Task: estimate the r²SCAN result for tetragonal BaCaTi2N4 (P4mm, tetragonal).
Answer: distance to the next valence band 0.00 eV

Q: What does r²SCAN give for orthorhombic ZrRuRhZn (Pmmm, orthorhombic)?
A: The resistivity times mean free path along worst axis is 16.3 ×10⁻¹⁶ Ω m².

Task: estimate the r2SCAN+rVV10 result for the NiAl (110)–Ta-terminated tungsten carbide-structured TaN (0001) interface.
Answer: work of separation 4.67 J/m², work of adhesion (at most twice the metal's surface energy) 4.00 J/m², contact angle 0 degrees and spacing 2.26 Å

Task: estimate the r²SCAN result for tetragonal ZnCN2 (I-42d, tetragonal) (remark: signs depend on the cell's orientation).
Answer: second-harmonic coefficient (d14) -0.25 pm/V